GGA-PBEsol run on cubic RuW3 (space group Pm-3n) finished: volume of the conventional unit cell (8 atoms) = 122.0 Å³
r2SCAN meta-GGA run on NiAs-type MgS finished: volume of the conventional unit cell (4 atoms) = 70.75 Å³
PET-OMAD-S (machine-learned potential) run on monoclinic Mg2SrCs2S4 (space group C2/m) finished: conventional cell volume (18 atoms) = 517.2 Å³
r²SCAN+D4 run on tetragonal ZnBiO2I (space group P4mm) finished: conventional cell volume (Z = 1) = 102.1 Å³
DFT-LDA run on hexagonal WPI (space group P-6m2) finished: unit cell volume = 117.9 Å³, number of formula units Z = 2
MS-B86bl run on tetragonal NbMgSb (space group P4/nmm) finished: volume of the conventional unit cell = 129.1 Å³, number of atoms in the cell = 6
TM run on tetragonal YAgTe2 (space group I-42d) finished: unit cell volume (16 atoms) = 576.2 Å³, volume per atom = 36.01 Å³
HSEsol run on tolbachite (CuCl2) (space group C2/m) finished: cell volume V (Z = 2) = 138.7 Å³
r²SCAN+rVV10 run on tetragonal Be3HgTe4 (space group P-4m2) finished: conventional cell volume (Z = 2) = 402.9 Å³
r2SCAN meta-GGA run on monoclinic Ni3PrGe2 (space group C2/m) finished: unit-cell volume = 560.9 Å³, number of atoms in the cell = 36
r²SCAN+rVV10 run on tetragonal GaCu3Te4 (space group I-42m) finished: cell volume = 410.1 Å³, number of formula units Z = 2
GGA-PBEsol run on rhombohedral V3HfS6 (space group R-3) finished: unit cell volume (hexagonal axes, Z = 6) = 1099 Å³, volume per atom = 18.31 Å³